| Crystal | Symmetry | System | Functional | Remark | Result |
|---|---|---|---|---|---|
| monoclinic Pt3TeSOSe3 | #8 | - | rev-vdW-DF2 | doubtful: it includes the strain energy of another functional's geometry | heat of formation -0.36 eV/atom |
| La5Sn3Cl | P63/mcm | - | DFT (r2SCAN) | - | La 5d projected DOS at the Fermi level (states/eV per La atom) 0.60; La 4f projected DOS at the Fermi level (states/eV per La atom) 0.054; Sn 5s projected DOS at the Fermi level (states/eV per Sn atom) 0.003; Sn 5p projected DOS at the Fermi level (states/eV per Sn atom) 0.10; Cl 3p projected DOS at the Fermi level (states/eV per Cl atom) 0.013 |
| tetragonal Pt5MgP | #123 | neutral phosphorus vacancy, P-rich | DFT (r2SCAN) | - | formation enthalpy 3.72 eV |
| monoclinic Sc6Te3SeS2 | #12 | (010)-oriented surface, 5.8 Å film | v2-sregTM | - | WF 3.23 eV |